First-principles data

- Ga₂Al₂N₃P (No. 8): r2SCAN+rVV10 enthalpy of formation -0.83 eV per atom
- K₄Sn₄As₂SbP (No. 8): PET-OMat-S (machine-learned potential) enthalpy of formation -0.37 eV per atom
- TaNi₃ (No. 11): vdW-DF2 enthalpy of formation -0.35 eV per atom
- KSeS₇ (No. 8): vdW-DF2 enthalpy of formation -0.38 eV per atom